Calculated properties

RhPd3As8 (R-3) was studied in SevenNet-0 (machine-learned potential), where its unit cell volume (hexagonal axes) equals 670.7 Å³, its number of formula units Z equals 3 and its volume per atom equals 18.63 Å³.

Within PET-MAD-S 1.6 (machine-learned potential), RuWN (P4/nmm) is found to have a unit cell volume (Z = 2) of 68.89 Å³ and a volume per atom of 11.48 Å³.

Ruddlesden-Popper Sr2TiO4 (I4/mmm) was studied in rigid-ion Morse (force field), where its unit cell volume (14 atoms) equals 193.8 Å³.

Within r²SCAN, PdPbF6 (R-3m) is found to have a unit cell volume (hexagonal axes) of 321.2 Å³, a number of formula units Z of 3 and a volume per atom of 13.38 Å³.

Al(IO3)3 (P63) was studied in r²SCAN, where its unit cell volume equals 369.7 Å³ and its number of atoms in the cell equals 26.

HfZr2N3 (Immm) was studied in PBEsol, where its unit cell volume equals 139.8 Å³ and its number of atoms in the cell equals 12.

Within r²SCAN, Ra3CoScO6 (Cmcm) is found to have a unit cell volume (Z = 4) of 757.7 Å³.

InGa2AlO6 (R3) was studied in PBEsol, where its unit cell volume (hexagonal axes) equals 304.6 Å³ and its number of formula units Z equals 3.